Q: What does PBEsol give for rhombohedral CsYIn$_{2}$Br$_{6}$ (R3, rhombohedral)?
A: The harmonic average of the effective mass of holes over crystal directions is 0.845 m_e, the polycrystalline shear modulus in the Voigt-Reuss-Hill approximation is 1.95 GPa, the Young's modulus (Voigt–Reuss–Hill average) is 5.58 GPa, the second-order elastic constant C$_{11}$ is 17.64 GPa, the second-order elastic constant C$_{12}$ is 15.93 GPa and the second-order elastic constant C$_{13}$ is 10.39 GPa.

Task: estimate the PBEsol result for BaSn3Te4 (Cmmm) (remark: doubtful: the gap is so narrow that the bands may be inverted).
Answer: harmonic average of the effective mass of holes over crystal directions 0.059 m_e

Q: What does r2SCAN give for rhombohedral PtPbF$_{6}$ (R$\bar{3}$, rhombohedral)?
A: The harmonic average of the effective mass of holes over crystal directions is 2.014 m_e.

Q: What does r2SCAN give for monoclinic YScAu$_{2}$O$_{6}$ (P2/m, monoclinic) (remark: doubtful)?
A: The harmonic average of the effective mass of holes over crystal directions is 0.972 m_e.